First-principles data

Q: What does r2SCAN+rVV10 give for HBO2 (R3)?
A: The net magnetization is 0.00 Bohr magnetons per atom.

Task: estimate the GGA-PBE result for the cesium terbium sulfide CsTbS2 (R-3m, rhombohedral).
Answer: crystallographic density Dx 4.97 g/cm³ and formation energy with respect to competing phases -150 meV atom⁻¹

Task: estimate the LDA result for RbBiTi2O6 (Imm2).
Answer: atomic volume 12.2 A^3/atom

Task: estimate the r²SCAN result for La5Y2Rh3 (I213).
Answer: net magnetization 0.14 Bohr magnetons per atom